Calculated properties

formula & symmetry & method & result \\
\hline
CuIn$_3$Y$_8$ & P6$_3$mc, No. 186 & r²SCAN & V$_{zz}$(Cu) 2.66 ×10²¹ V/m²; electric field gradient asymmetry η at the copper nucleus 0.05; unsigned quadrupole coupling constant (QCC) of Cu 14.2 MHz; highest nuclear quadrupole resonance frequency of copper 7.09 MHz; V$_{zz}$(In) -4.38 ×10²¹ V/m²; electric field gradient asymmetry η at the indium nucleus 0.80 \\
VWO4 & Cmmm & r2SCAN+U & V-projected spin moment magnitude from a calculation with spin-orbit coupling 1.55 μB; W-projected spin moment magnitude from a calculation with spin-orbit coupling 0.49 μB; total spin moment (SOC included) 2.98 μB per formula unit \\
Br$_5$Cs$_2$LiSr & Cmc2$_1$, No. 36 & r2SCAN+rVV10 & energy above hull (E$_{hull}$) 26 meV/atom; cohesive energy 3.49 eV atom⁻¹; mass density 3.80 g/cm³ \\
BiScO4 & Cmmm & r²SCAN & energy separation between the two highest valence bands 0.51 eV \\